DFT results

Crystal & Space group & Method & Result \\
\hline
SrHfF6 & P-31c & HSE06 & cell volume (Z = 2) 303.8 Å³; volume per atom 18.99 Å³ \\
Sc2InAl2N5 & C2/m & GGA-PBEsol & cell volume 206.3 Å³; number of formula units Z 2 \\
GdVO4 & I41/a & GGA-PBEsol & cell volume 287.4 Å³; number of formula units Z 4 \\
LaLu5N6 & C2/m & r²SCAN & cell volume (24 atoms) 340.5 Å³ \\
NaLiBeF4 & Pnma & r²SCAN & cell volume 301.0 Å³; number of formula units Z 4 \\
SnSi3O8 & P3 & MACE-MPA-0+D3(BJ) (machine-learned potential) & cell volume 210.0 Å³; number of formula units Z 1 \\
Ti2ZnN & P63/mmc & BEEF-vdW & cell volume 106.8 Å³; number of atoms in the cell 8 \\
LaThAl4 & P6/mmm & r²SCAN & cell volume (6 atoms) 146.9 Å³ \\
SnPb3Se4 & Pm-3m & optB88-vdW & cell volume 239.2 Å³; number of atoms in the cell 8 \\
Sc2BC2 & I4/mmm & AM05 & cell volume 115.5 Å³; number of formula units Z 2 \\
thortveitite (Sc2Si2O7) & - & GGA-PBE & cell volume 259.2 Å³; number of atoms in the cell 22 \\
Au2GeSb & R-3m & r²SCAN & cell volume (hexagonal axes) 253.4 Å³; number of atoms in the cell 12 \\